Calculated properties

With r²SCAN, we obtain for SrInGa (space group Imm2) a colour CIELAB (L*) of 82, a colour CIELAB (a*) of -4, a colour CIELAB (b*) of -2 and a colour CIELAB (C*) of 4.
Calculations on Mg4RhIn3 (space group P4/mmm) with r²SCAN yield a colour CIELAB (L*) of 88, a colour CIELAB (a*) of 6, a colour CIELAB (b*) of -1 and a colour CIELAB (C*) of 6.
Calculations on YbGa<sub>2</sub> (space group P6/mmm) with r²SCAN yield a colour CIELAB (L*) of 80, a colour CIELAB (a*) of -6, a colour CIELAB (b*) of 0.00 and a colour CIELAB (C*) of 6.
With r²SCAN, we obtain for ScMgAg<sub>2</sub> (space group Fm-3m) a colour CIELAB (L*) of 77, a colour CIELAB (a*) of 4, a colour CIELAB (b*) of 5 and a colour CIELAB (C*) of 6.
Calculations on MoRu<sub>5</sub>Ga<sub>4</sub> (space group P4/mmm) with r²SCAN yield a colour CIELAB (L*) of 76, a colour CIELAB (a*) of 0.00, a colour CIELAB (b*) of 2 and a colour CIELAB (C*) of 2.
With r²SCAN, we obtain for Cu7Au3Ga4 (space group C2/m) a colour CIELAB (L*) of 83, a colour CIELAB (a*) of 2, a colour CIELAB (b*) of 6 and a colour CIELAB (C*) of 6.
With r²SCAN+rVV10, we obtain for Ac<sub>3</sub>As<sub>2</sub>Se (space group Immm) a colour CIELAB (L*) of 57, a colour CIELAB (a*) of -3, a colour CIELAB (b*) of -1 and a colour CIELAB (C*) of 3.
With r²SCAN, we obtain for YAu9Zn3 (space group C2/m) a colour CIELAB (L*) of 87, a colour CIELAB (a*) of 1, a colour CIELAB (b*) of 10 and a colour CIELAB (C*) of 10.
Calculations on LaYGe<sub>3</sub> (space group Cmcm) with r²SCAN yield a colour CIELAB (L*) of 75, a colour CIELAB (a*) of 3, a colour CIELAB (b*) of 1 and a colour CIELAB (C*) of 3.
With r²SCAN+rVV10, we obtain for YZrSb<sub>2</sub> (space group R-3m) a colour CIELAB (L*) of 70, a colour CIELAB (a*) of 0.00, a colour CIELAB (b*) of 0.00 and a colour CIELAB (C*) of 0.00.
With r²SCAN, we obtain for SrLa3Ir8 (space group R3m) a colour CIELAB (L*) of 86, a colour CIELAB (a*) of 0.00, a colour CIELAB (b*) of 11 and a colour CIELAB (C*) of 11.
With r²SCAN, we obtain for SrPdPt2Si2 (space group P-3m1) a colour CIELAB (L*) of 83, a colour CIELAB (a*) of -5, a colour CIELAB (b*) of 14 and a colour CIELAB (C*) of 15.